Simulation summary

At the PET-OMAD-S (machine-learned potential) level, BaNa2GeSSe3 (space group No. 36) shows a conventional cell volume of 824.2 Å³, a number of formula units Z of 4 and a volume per atom of 25.76 Å³. According to r2SCAN+rVV10, BiScTe3 (space group No. 160) has a cell volume V (hexagonal axes, Z = 3) of 484.1 Å³ and a volume per atom of 32.27 Å³. At the LDA level, Bi5SbTe9 (space group No. 8) shows a cell volume (30 atoms) of 986.6 Å³. According to r2SCAN, Zr2Pd3CuIn2 (space group No. 160) has a unit cell volume (hexagonal axes) of 419.5 Å³ and a number of atoms in the cell of 24. At the LDA level, SiSn (space group No. 194) shows a unit cell volume of 86.35 Å³, a number of atoms in the cell of 4 and a volume per atom of 21.59 Å³. At the r2SCAN level, HgZn2S2Se (space group No. 44) shows a volume of the conventional unit cell (Z = 2) of 269.6 Å³ and a volume per atom of 22.46 Å³. According to PBE, Lu4GaNbO10 (space group No. 9) has a unit cell volume (Z = 4) of 951.9 Å³ and a volume per atom of 14.87 Å³. According to revPBE+D3, cotunnite-type PbBr2 (space group Pnma) has a volume of the unit cell of 362.0 Å³ and a number of formula units Z of 4. According to r2SCAN, Ba4TiNb3O12 (space group No. 229) has a unit cell volume of 541.6 Å³ and a number of formula units Z of 2. At the r2SCAN level, CaLa2Te3 (space group No. 164) shows a volume of the unit cell (Z = 1) of 202.3 Å³ and a volume per atom of 33.72 Å³. According to r2SCAN+rVV10, CaAg2Cl4 (space group No. 65) has a unit cell volume (Z = 2) of 333.3 Å³ and a volume per atom of 23.81 Å³. At the r2SCAN+rVV10 level, Cs2GeCl6 (space group No. 225) shows a unit-cell volume of 1045 Å³, a number of formula units Z of 4 and a volume per atom of 29.02 Å³. According to PET-OMat-S (machine-learned potential), NbW2 (space group No. 65) has a unit cell volume of 201.3 Å³ and a number of formula units Z of 4. At the r2SCAN level, RuNiSnSi (space group No. 31) shows a conventional cell volume of 124.6 Å³, a number of atoms in the cell of 8 and a volume per atom of 15.58 Å³. At the r2SCAN level, Na3BiV2O8 (space group No. 14) shows a cell volume V of 392.6 Å³ and a number of atoms in the cell of 28. At the PBE level, ZrW2N3 (space group No. 12) shows a unit cell volume of 260.8 Å³, a number of atoms in the cell of 24 and a volume per atom of 10.87 Å³. At the r2SCAN level, LaScNiS3 (space group No. 11) shows a conventional cell volume of 237.1 Å³ and a number of formula units Z of 2. At the r2SCAN level, Na2SeO4 (space group No. 70) shows a unit cell volume of 771.1 Å³ and a number of atoms in the cell of 56. According to HSE06, Sr2AgAuO4 (space group No. 12) has a cell volume V (16 atoms) of 251.5 Å³ and a volume per atom of 15.72 Å³. According to r2SCAN, PbErBiO4 (space group No. 84) has a cell volume V (Z = 4) of 536.8 Å³. At the rVV10 level, Zr3ScAu4 (space group I4mm) shows a unit cell volume (Z = 2) of 330.0 Å³. According to PBEsol, Ga3AsBi2 (space group No. 44) has a unit cell volume (Z = 2) of 341.9 Å³. At the r2SCAN level, ScMoC2 (space group No. 194) shows a conventional cell volume (Z = 2) of 92.40 Å³ and a volume per atom of 11.55 Å³. According to r2SCAN+rVV10, HfO(NO3)2 (space group P-1) has a conventional cell volume of 261.8 Å³ and a number of atoms in the cell of 20.